First-principles data

According to r²SCAN+rVV10, La6Sb5Se (C2/m, no. 12) has a cell volume of 808.8 Å³ and a number of atoms in the cell of 24.

At the DFT (PBE) level, hafnium monocarbide (P6_3mc, no. 186) shows a unit cell volume (8 atoms) of 118.1 Å³ and a volume per atom of 14.76 Å³.

At the r²SCAN+rVV10 level, HfGeF8 (C2/c, no. 15) shows a cell volume (Z = 4) of 467.6 Å³ and a volume per atom of 11.69 Å³.

According to r2SCAN meta-GGA, Si26C27P (F-43m) has a conventional cell volume of 2220 Å³ and a number of formula units Z of 4.